{"formula": "CePtIn2", "sg": "#63", "xc": "PBEsol", "remark": "other calculations of this phase find no net moment", "magnetic moment [μB per formula unit]": 0.54}
{"formula": "V5Si3", "sg": "#140", "xc": "RPBE", "magnetic moment [μB per formula unit]": 0.00}
{"formula": "Ba3V4O13", "sg": "#15", "xc": "r²SCAN+U", "magnetic moment [μB per formula unit]": 0.00}
{"formula": "LiRhBi2", "sg": "P-3m1", "xc": "r2SCAN", "magnetic moment [μB per formula unit]": 0.00}